Task: estimate the DFT (r2SCAN) result for Ba3Sr (space group Cmcm, #63).
Answer: volume of the conventional unit cell 1002 Å³ and number of formula units Z 4

Task: estimate the r2SCAN+D3(BJ) result for C7H8O2Te (space group P-1, #2).
Answer: volume of the conventional unit cell (Z = 2) 381.1 Å³

Q: What does PET-OMAD-S (machine-learned potential) give for ZrMo2AlN4 (space group P3m1)?
A: The volume of the conventional unit cell is 97.00 Å³ and the number of atoms in the cell is 8.

Task: estimate the DFT (r2SCAN) result for Y2MgIr5B2 (space group P4/mbm, #127).
Answer: volume of the conventional unit cell 292.6 Å³, number of atoms in the cell 20 and volume per atom 14.63 Å³